With a learned potential, in random cells that it relaxed and DFT didn't, we obtain for wurtzite-stannite HgCu2SiS4 (pair: Cu Hg) a MLIP ordering energy (MLIP-relaxed cells, no DFT relaxation) of 27 meV per atom.